Computed values

In3SbTe2 (P-3m1) was studied in r2SCAN+rVV10, where its first-neighbor distance r(In–Sb) equals 2.99 Å and its first-neighbor distance r(In–Te) equals 3.08 Å. R-3m MgB9N(0001) on C2/c CaGa4O7(100) was studied in r2SCAN+rVV10, where its ideal work of separation (W_sep) equals 2.53 J m-2, its minimum interfacial distance equals 1.40 Å and its potential step due to the interface dipole equals 0.85 eV. Within SCAN, MgAgSe2O6 (C2/m) (+1.2% uniaxial strain along [100]) is found to have a computed E_gap of 0.00 eV. Within the Bethe-Salpeter equation (on r2SCAN's bands), BaTeF6 (P-1) (gap: G0W0) is found to have a lowest singlet exciton binding energy from the Bethe–Salpeter equation of 1.392 eV, a first bright exciton energy above S1 of 90 meV, a splitting between the lowest singlet and the first non-dark singlet of 90 meV, a total oscillator strength f_tot of the first bright exciton of 1.59 per nm³, a polarization-maximized oscillator strength of the lowest bright excitonic transition of 4.8 per nm³ and a singlet–triplet energy gap ΔEST of 1245.0 meV. Within r²SCAN, K4SnO4 (P-1) is found to have a rate of change of the band gap with pressure of 61.0 meV/GPa, a computed bandgap volume deformation potential αV of -2.31 eV, a computed rate of change of the minimum vertical gap with the natural logarithm of volume of -2.49 eV and an inverse volume compressibility of 37.8 GPa. Ta2CTe2 (P-3m1) was studied in r2SCAN+rVV10, where its elastic tensor component C11 equals 227 GPa, its elastic tensor component C12 equals 45.8 GPa, its elastic tensor component C13 equals 16.7 GPa, its elastic tensor component C33 equals 69.5 GPa, its elastic tensor component C44 equals 27.0 GPa and its elastic tensor component C14 equals -0.7 GPa. Within r²SCAN, FePt6In (P4/mmm) is found to have a DOS at the Fermi level of 0.70 per eV per atom. KZnGaBr4 (P21/m) was studied in r2SCAN+rVV10, where its computed E_gap equals 3.80 eV. W3Ru4Ti (I4/mmm) was studied in PET-OMat-S (machine-learned potential), where its lowest zone-center optical phonon frequency (negative if imaginary) equals 94.23 cm⁻¹. Within PET-OMat-S (machine-learned potential), MoNi2Si3 (R3m) is found to have a single-crystal elastic constant C44 of 66.70 GPa, a polycrystalline Poisson's ratio ν (Hill average) of 0.355, an isotropic aggregate VP of 6.255 km s⁻¹, a polycrystalline transverse sound velocity of 2.966 km s⁻¹ and a Debye temperature from elastic constants of 413.2 K. InNbF5 (Imma) was studied in r²SCAN, where its V/N equals 19.2 Å³ per atom. The (10-10) facet of Y3RuGa3Ge2 (P-62m) (11.9 Å film) was studied in WC, where its DOS near EF (about ±0.2 eV) equals 0.482 states/eV per atom. Within r2SCAN+U, GaV2O6 (P42nm) is found to have a rate of change of the band gap with pressure of -7.2 meV/GPa, a computed bandgap volume deformation potential αV of 1.63 eV, a computed rate of change of the minimum vertical gap with the natural logarithm of volume of 2.12 eV, a log-log slope of magnetic moment versus volume of 0.73 and an inverse volume compressibility of 228 GPa. Within r²SCAN, SrCuCrSe3 (P21/m) is found to have a site-averaged Cr spin moment (incl. induced contributions) of 3 μ_B. GaAlO3 (Cmcm) was studied in HSE06+BSE, where its real part of the complex refractive index at 589 nm with excitonic effects equals 1.994. Within r²SCAN, Ag5BiO4 (P21/c) is found to have an elastic tensor component C46 of 4.3 GPa. Mn3FeAsP3 (Pm) was studied in r²SCAN, where its Fermi-level DOS projected onto Mn 3d orbitals (per eV per Mn atom) equals 0.68, its Fermi-level DOS projected onto Fe 3d orbitals (per eV per Fe atom) equals 0.69, its Fermi-level DOS projected onto As 4s orbitals (per eV per As atom) equals 0.015, its Fermi-level DOS projected onto As 4p orbitals (per eV per As atom) equals 0.17 and its Fermi-level DOS projected onto P 3p orbitals (per eV per P atom) equals 0.12. Within r2SCAN+U, Ba4Mn3O10 (Cmce) (at 600 K) is found to have a lattice thermal conductivity of 1.8 W/mK, a lattice thermal conductivity without isotope scattering of 1.8 W/mK, a lattice contribution to the thermal conductivity with 100 nm grains of 1.5 W/mK, a thermal diffusivity α (lattice only) of 0.63 mm²/s, a constant-volume volumetric heat capacity ρc_v of 2.77 MJ/(m³ K) and a heat-capacity-weighted anharmonic phonon linewidth as a percentage of frequency of 4.2. YNi3Si2 (Cmmm) was studied in PET-OMat-S (machine-learned potential), where its Hill-averaged shear modulus GH equals 76.25 GPa, its Young's modulus (Voigt–Reuss–Hill average) equals 195.7 GPa, its polycrystalline Poisson's ratio ν (Hill average) equals 0.283, its isotropic aggregate VP equals 6.265 km s⁻¹, its polycrystalline transverse sound velocity equals 3.445 km s⁻¹ and its Debye temperature from elastic constants equals 476.2 K. MgNi4As2 (P42/mnm) was studied in r²SCAN, where its interband contribution to ε2 at 0.5 eV equals 104, its interband contribution to ε2 at 0.75 eV equals 62, its interband contribution to ε2 at 1 eV equals 49, its interband contribution to ε2 at 1.25 eV equals 27, its interband contribution to ε2 at 1.5 eV equals 19 and its interband contribution to ε2 at 2 eV equals 14. the a-In2Ti2O7–Ge7Sn interface was studied in r²SCAN (remark: a learned potential made the glass; this method failed its lab check), where its dielectric film density equals 5.030 g/cm^3 and its ε∞ of the gate dielectric equals 4.481. Within r2SCAN+rVV10, Bi2AlSe2BrCl4 (P-1) is found to have a bromine 4p occupation number per atom of 5.5, a Br 4p-band center vs. VBM (occupied states) of -2.12 eV, a chlorine 3p occupation number per atom of 5.5 and a Cl 3p-band center vs. VBM (occupied states) of -2.72 eV. Within r²SCAN, Y6CAs2 (P21/c) is found to have a plasma frequency of 1.25 eV, a r.m.s. Fermi speed of 1.90 ×10⁵ m/s, a resistivity–mean free path product (ρλ) of 65.6 ×10⁻¹⁶ Ω m², a lowest Drude plasma frequency of 1.18 eV, a largest principal plasma frequency of 1.37 eV and a figure of merit ρλ along the optimal transport axis of 50.7 ×10⁻¹⁶ Ω m². Within PBE+D3, monoclinic B2S3 is found to have a ΔEf of -0.40 eV per atom. In experiments on it, the formation enthalpy is -60.4 kcal/mol (298.15 K, crystalline).